Computed values

| Formula | Symmetry | Functional | CIE 1976 lightness | a* | Yellowness (b*) | C* |
|---|---|---|---|---|---|---|
| Zr2Pd | I4/mcm, #140 | r²SCAN | 82 | 2 | 6 | 7 |